DFT results

Calculations on the barium zirconium titanium oxide Ba₈ZrTi₇O₂₄ (space group I4mm, No. 107) with r2SCAN (on a learned potential's structures, which DFT didn't relax again where its forces were small, with any size correction from that potential's own relaxations) yield a migration barrier for interstitial Cu along the easiest path of 0.68 eV.